Computed values

Rh<sub>3</sub>Te<sub>8</sub> (R-3) by the RPA on the rivals' mixture (on r2SCAN's orbitals) => energy relative to the competing phase assemblage in the random-phase approximation -31 meV atom⁻¹